## ZrB2 (hexagonal, P6/mmm, 3 atoms per cell)
Lab-measured results
conventional cell volume: 30.7 Å³